Computed values

formula, symmetry, system, method, remark, result
Ni2O4Ti, No. 227, -, r2SCAN+U, -, "largest atom-resolved magnetic moment 1.69 Bohr magnetons; net magnetization 0.64 T; lowest energy among non-FM spin configurations, referenced to FM 1 meV per magnetic atom"
CaAcAgTe3, P21/m, "Te vacancy, site 2e at 0.75 0.25 0.99", r2SCAN+rVV10 with HSE06 band edges, further charges may be stable, ZPL of the conduction-band-to-defect transition (initial charge state +1) 0.85 eV; Franck-Condon shift dFC for capture of an electron by a center of charge +1 0.43 eV; mean phonon energy ħω for electron capture at q = +1 12 meV; lower limit on the Huang–Rhys factor for electron capture by a center of charge +1 36.0; classical barrier height Eb for radiationless electron capture at defect charge +1 0.10 eV; photoluminescence peak energy for radiative recombination of a conduction-band electron with the defect in charge state +1 0.42 eV
Fe3W, No. 225, -, r2SCAN, -, magnitude of the spin contribution to the tungsten magnetic moment in the presence of SOC 0.44 Bohr magnetons; total spin magnetic moment with spin-orbit coupling 6.43 μB per formula unit
C6H12N2S4, No. 12, -, HSE06, -, computed direct band gap 3.55 eV; computed E_gap with SO coupling 3.26 eV
NiPt3Si4Y2, No. 115, -, r2SCAN, -, shear modulus μ 55.3 GPa; modulus of elasticity 149 GPa; Poisson ratio (ν) 0.35; calculated density 9.31 g/cm^3; bulk modulus (K) 162 GPa; elastic anisotropy index Aᵁ 0.58
ordered BeTe0.5S0.5, No. 122, -, r2SCAN, signs depend on the cell's orientation, electronic term of the EO tensor element r63 0.36 pm/V; electronic term of the EO tensor element r41 0.36 pm/V
B2BaMnO6, No. 148, -, r2SCAN+U, -, occupation n_2p per O atom 5.0; VBM-referenced center of mass of the occupied O 2p partial DOS -2.76 eV
quaternary Heusler CoMnNiSn, No. 216, -, r2SCAN, -, λ at the reflectance dip 500 nm; reflectivity at the dip 31 %
AlNa3S3, No. 14, -, r2SCAN, -, effective mass mn* for electrons 9° away from [10−1] 0.32 mₑ; effective mass mn* for electrons 23° away from [101] 0.33 mₑ; effective mass of electrons along the crystallographic b axis 0.35 mₑ
BaInLaSe4, No. 11, -, r2SCAN+rVV10, -, occupation n_5p per Ba atom 6.0; VBM-referenced center of mass of the occupied Ba 5p partial DOS -13.05 eV; occupation n_5d per La atom 1.7; occupation n_4f per La atom 0.2; VBM-referenced center of mass of the occupied La 4f partial DOS -1.45 eV; occupation n_5s per In atom 1.0
Cs8I2O3, No. 12, -, r2SCAN+rVV10, -, occupation n_5p per Cs atom 5.9; VBM-referenced center of mass of the occupied Cs 5p partial DOS -8.70 eV; occupation n_2p per O atom 5.4; VBM-referenced center of mass of the occupied O 2p partial DOS -0.29 eV; occupation n_5p per I atom 5.7; VBM-referenced center of mass of the occupied I 5p partial DOS -2.83 eV
CrPSe4, No. 12, -, r2SCAN+rVV10, -, root-mean-square displacement of Cr along one axis at 0 K 0.044 angstrom; root-mean-square displacement of P along one axis at 0 K 0.047 angstrom; root-mean-square displacement of Se along one axis at 0 K 0.045 angstrom
LaAgZn2, R3m, -, rSCAN, -, computed VBM–CBM gap 0.0 eV
LiNbO2, No. 160, calculated at 600 K, r2SCAN, -, lattice thermal conductivity along the a axis 11 W/m·K; κ_lat (b axis) 11 W/m·K; c-axis lattice thermal conductivity 3.1 W/m·K
C2TaV, No. 166, -, r2SCAN, -, magnetization M 0.0 μB/atom
CuSn2, No. 225, -, LDA, -, frequency of the lowest Γ-point optical mode (negative values denote imaginary frequencies) 119.4 cm⁻¹